First-principles data

We ran r²SCAN with HSE06 band edges on a H interstitial defect in potassium lithium aluminum phosphide K2LiAlP2 (space group No. 72) (at the allowed chemical potentials that minimize its formation energy) and found that its formation energy in the +1 charge state with the Fermi level at the valence band maximum is 0.29 eV and its formation energy in the -1 charge state with the Fermi level at the valence band maximum is 3.16 eV.
When Na2MnP2O7 (space group P1) is calculated with r²SCAN+U, the closest P–O contact distance is 1.51 Å, the closest Mn–O contact distance is 2.08 Å and the closest Na–O contact distance is 2.21 Å.